{"formula": "PbCd₂Hg₂Se₅", "sg": "I-4m2", "xc": "DFT (LDA)", "cell volume [Å³]": 591.6, "number of atoms in the cell": 20}
{"formula": "Mg₂GaSn", "sg": "I4/mmm", "xc": "PET-MAD-S 1.6 (machine-learned potential)", "volume of the unit cell [Å³]": 166.2, "number of atoms in the cell": 8, "volume per atom [Å³]": 20.77}